Cs3CeBi2S6 [C2/m]
functional: r2SCAN+rVV10
Bi–S nearest-neighbor distance: 2.85 Å
Ce–S nearest-neighbor distance: 2.88 Å
Cs–S nearest-neighbor distance: 3.46 Å

Mn5Ir [Cmmm]
functional: DFT-r2SCAN
DOS at EF with SOC: 0.39 per eV per atom
binding energy per atom relative to free atoms (SOC included): 3.98 eV atom⁻¹

Bi5Al3Cl12 [R-3c]
functional: r2SCAN+rVV10
specific isochoric heat capacity cv at T = 298 K: 0.295 J g⁻¹ K⁻¹

Cd2SiTe2Se2 [C2]
functional: r2SCAN+rVV10
magnetization M: 0.0 μB/atom

ZnGa [P4/mmm]
functional: DFT-r2SCAN
width of the energy range where the principal components of Re ε differ in sign: 0.00 eV
avg. Im ε_inter for λ from 800 to 2500 nm: 28

K2SrSnS4 [I-42m], -4.5% biaxial strain in the (001) plane, other dimensions held
functional: DFT-r2SCAN
remark: without LO-TO splitting
highest-frequency Γ mode without LO–TO splitting: 339 cm⁻¹

CaIn5Ga [P4/mmm]
functional: DFT-r2SCAN
imaginary dielectric function ε2 (interband only) at 0.5 eV: 113
imaginary dielectric function ε2 (interband only) at 0.75 eV: 65
imaginary dielectric function ε2 (interband only) at 1 eV: 47
imaginary dielectric function ε2 (interband only) at 1.25 eV: 39
imaginary dielectric function ε2 (interband only) at 1.5 eV: 32
imaginary dielectric function ε2 (interband only) at 2 eV: 22

AuIn5Se8 [C2]
functional: r2SCAN with spin–orbit coupling
spin-orbit-induced spin splitting in the valence band: 2 meV
k-linear spin-splitting coefficient of the valence band: 0.43 eV Å
SOC-induced conduction-band spin splitting: 0.00 meV
spin-splitting coefficient αCB: 0.13 eV Å